Simulation summary

* CsDyMo2O8 (space group P2/c), at 600 K: r2SCAN median free path ℓ of the phonons that carry heat 0.91 nm, median group velocity of heat-carrying phonons 1.6 km/s, median lifetime of heat-carrying phonons 0.59 ps
* trigonal CsAu3S2 (space group P-3m1), T = 300 K: r²SCAN+rVV10 median free path ℓ of the phonons that carry heat 8.0 nm, median group velocity of heat-carrying phonons 0.96 km/s, median lifetime of heat-carrying phonons 7.4 ps
* MgCr5S8 (space group I-4m2), at 600 K: r2SCAN median free path ℓ of the phonons that carry heat 45 nm, median group velocity of heat-carrying phonons 3.2 km/s, median lifetime of heat-carrying phonons 13 ps
* rhombohedral RhF3 (space group R-3c), T = 600 K: r2SCAN median free path ℓ of the phonons that carry heat 28 nm, median group velocity of heat-carrying phonons 3.6 km/s, median lifetime of heat-carrying phonons 6.9 ps
* orthorhombic Lu3AlO6 (space group Cmc2_1), T = 600 K: r2SCAN median free path ℓ of the phonons that carry heat 20 nm, median group velocity of heat-carrying phonons 2.7 km/s, median lifetime of heat-carrying phonons 6.7 ps
* Cu3NbSe3S (space group R3m), at 300 K: r2SCAN median free path ℓ of the phonons that carry heat 65 nm, median group velocity of heat-carrying phonons 1.9 km/s, median lifetime of heat-carrying phonons 30 ps
* orthorhombic YMnAlS4 (space group Imma), T = 300 K: r2SCAN median free path ℓ of the phonons that carry heat 73 nm, median group velocity of heat-carrying phonons 3.0 km/s, median lifetime of heat-carrying phonons 21 ps
* tetragonal CdIn2GeAs4 (space group I-42m), T = 600 K: r²SCAN+rVV10 median free path ℓ of the phonons that carry heat 120 nm, median group velocity of heat-carrying phonons 2.1 km/s, median lifetime of heat-carrying phonons 55 ps